First-principles data

DFT-r2SCAN run on CNTi2 (P4/mmm) finished: conventional cell volume = 39.12 Å³, number of formula units Z = 1, volume per atom = 9.780 Å³
r²SCAN+rVV10 run on BeClH (Cmc2_1) finished: conventional cell volume = 170.2 Å³, number of formula units Z = 4
DFT-r2SCAN run on AuLiO2Te2Y2 (P-4m2) finished: conventional cell volume (8 atoms) = 158.5 Å³, volume per atom = 19.81 Å³
DFT-r2SCAN run on Au2N5Ti6 (R-3m) finished: conventional cell volume (hexagonal axes, Z = 3) = 439.9 Å³